Compound	Space group	Functional	Result
hexagonal NbRuGa	P6$_3$/mmc, No. 194	r2SCAN	cell volume (Z = 2) 90.60 Å³; volume per atom 15.10 Å³
K3BeH5	P63mc	r2SCAN+rVV10	cell volume 285.3 Å³; number of atoms in the cell 18